{"formula": "Se₂S", "sg": "P2/c", "xc": "r2SCAN meta-GGA", "volume of the conventional unit cell [Å³]": 179.0, "number of formula units Z": 2}
{"formula": "AgCrNpO₆", "sg": "P-31c", "xc": "r2SCAN meta-GGA", "conventional cell volume [Å³]": 224.8, "number of formula units Z": 2}